Computed values

formula, space group, method, result
EuOs2, Fd-3m, r²SCAN, unit cell volume 442.8 Å³; number of atoms in the cell 24
MoSe7TeTi2Zr, Pm, r2SCAN+rVV10, unit cell volume (12 atoms) 279.4 Å³; volume per atom 23.28 Å³
AsGaInP, P2221, GGA-PBEsol, unit cell volume 191.6 Å³; number of atoms in the cell 8
Ge3La2Rh2, Cmcm, r²SCAN, volume of the conventional unit cell 575.4 Å³; number of formula units Z 4; volume per atom 20.55 Å³
Hg3S2Se2Zn, P3m1, MACE-MPA-0 (machine-learned potential), volume of the unit cell 216.8 Å³; number of formula units Z 1
BaCeF2O2, R3m, PBE+U, unit cell volume (hexagonal axes) 306.9 Å³; number of formula units Z 3; volume per atom 17.05 Å³
NiPdSi2, P21, GGA-PBEsol, volume of the unit cell (Z = 2) 101.0 Å³; volume per atom 12.63 Å³
SnTe2, Fd-3m, GGA-PBEsol, unit cell volume (48 atoms) 1459 Å³; volume per atom 30.41 Å³
BaBiBrO2, I4mm, PET-OMAD-S (machine-learned potential), unit cell volume (10 atoms) 220.3 Å³
bcc lithium metal, -, GGA-PBEsol, volume of the unit cell (2 atoms) 40.92 Å³
1T-hafnium disulphide, P-3m1, r2SCAN+rVV10, unit cell volume 67.11 Å³; number of atoms in the cell 3; volume per atom 22.37 Å³
Li2O6SSi, R3, MS2, volume of the unit cell (hexagonal axes) 253.7 Å³; number of atoms in the cell 30
magnesium indium oxide, Cmce, MS1, volume of the unit cell (Z = 4) 350.2 Å³
stannite Cu2CdSiTe4, I-42m, HSEsol, volume of the conventional unit cell (Z = 2) 436.0 Å³
GeLi2Te4Tl2, Ibam, HSEsol, conventional cell volume 1094 Å³; number of atoms in the cell 36; volume per atom 30.40 Å³
O10PTa2V, Pm, LDA, volume of the conventional unit cell (Z = 1) 147.8 Å³